* Zr<sub>2</sub>O(AsO<sub>4</sub>)<sub>2</sub> [C2/m, #12]: GLLB-SC calculated excess of the least direct gap over the band gap in GLLB-SC 0.04 eV